When a film of hexagonal LaCu2(0001) on hexagonal TaSi2(0001) is calculated with r²SCAN+rVV10, the work of separation is 3.60 J/m², the shortest distance across is 2.29 Å and the contact potential is -0.03 eV.